manganese orthogermanate (Pnma, orthorhombic) by r²SCAN+U → largest altermagnetic splitting 0.17 eV, mean altermagnetic splitting 0.021 eV, lead of the best altermagnetic order over the best other 1.5 meV per magnetic atom
MnCuTeO5F (Pna21, orthorhombic) by r²SCAN+U → largest altermagnetic splitting 0.30 eV, mean altermagnetic splitting 0.045 eV, lead of the best altermagnetic order over the best other 2.5 meV per magnetic atom